First-principles data

Compound & Space group & Functional & Remark & Highest optical phonon frequency at Γ [1/cm] \\
\hline
In2ScYN4 & #160 & PET-OMat-S+D3(BJ) (machine-learned potential) & without LO-TO splitting & 598 \\